Computed values

antifluorite dirhodium phosphide (Rh2P) by r²SCAN => constant-volume heat capacity at 50 K 11.7 J/(mol K), constant-volume heat capacity at 100 K 35.1 J/(mol K), constant-volume heat capacity at 200 K 58.8 J/(mol K), constant-volume heat capacity at 298 K 66.9 J/(mol K), constant-volume heat capacity at 600 K 72.6 J/(mol K), constant-volume heat capacity at 1000 K 74.1 J/(mol K)
NiVO4 (C2/m) by r2SCAN+U => constant-volume heat capacity at 50 K 10.8 J/(mol K), constant-volume heat capacity at 100 K 39.0 J/(mol K), constant-volume heat capacity at 200 K 84.6 J/(mol K), constant-volume heat capacity at 298 K 108.6 J/(mol K), constant-volume heat capacity at 600 K 136.2 J/(mol K), constant-volume heat capacity at 1000 K 144.6 J/(mol K)
ZnMoTeO6 (No. 18) by r2SCAN+rVV10 => constant-volume heat capacity at 50 K 35.1 J/(mol K), constant-volume heat capacity at 100 K 83.7 J/(mol K), constant-volume heat capacity at 200 K 141.3 J/(mol K), constant-volume heat capacity at 298 K 171.0 J/(mol K), constant-volume heat capacity at 600 K 206.1 J/(mol K), constant-volume heat capacity at 1000 K 216.9 J/(mol K)
AlNb(PO4)2(SO4) (No. 9) by r²SCAN => constant-volume heat capacity at 50 K 39 J/(mol K), constant-volume heat capacity at 100 K 100 J/(mol K), constant-volume heat capacity at 200 K 201 J/(mol K), constant-volume heat capacity at 298 K 265 J/(mol K), constant-volume heat capacity at 600 K 359 J/(mol K), constant-volume heat capacity at 1000 K 396 J/(mol K)